Computed values

r2SCAN+rVV10 with HSE06 band edges run on 1T-ZrS2, missing Zr atom (v_Zr), in the growth that favours it most finished: formation energy with Fermi level in mid gap = 3.47 eV
HSE06+D3 run on dioptase (CuSiO3·H2O) finished: formation energy = -1.7 eV per atom; vs observed: formation enthalpy -324.8 kcal/mol for CuSiO3(H2O) (dioptase)